r²SCAN+rVV10 run on monoclinic C₁₃H₉CoNO₅ in No. 15 finished: molar heat capacity at constant volume at 50 K = 61 J/(mol K), molar heat capacity at constant volume at 100 K = 122 J/(mol K), molar heat capacity at constant volume at 200 K = 209 J/(mol K), molar heat capacity at constant volume at 298 K = 290 J/(mol K), molar heat capacity at constant volume at 600 K = 473 J/(mol K), molar heat capacity at constant volume at 1000 K = 583 J/(mol K)